Simulation summary

* Nb$_{12}$PtGa$_3$ (Pmmm, #47): r2SCAN bare Drude plasma energy 2.93 eV, minimum unscreened plasma energy over polarizations 2.45 eV, lowest plasmon energy ħω_pl 19.79 eV, plasmonic quality factor −ε$_1$/ε$_2$ at 633 nm 0.19, fraction of incident sunlight absorbed by an opaque specimen 34 %, daylight transmittance of a 10 nm film 15 %
* Sr2Y2Sn2S (I4/mmm): r2SCAN bare Drude plasma energy 1.82 eV, minimum unscreened plasma energy over polarizations 1.29 eV, lowest plasmon energy ħω_pl 12.43 eV, fraction of incident sunlight absorbed by an opaque specimen 58 %, daylight transmittance of a 10 nm film 36 %, spectral width of the indefinite-permittivity range 0.00 eV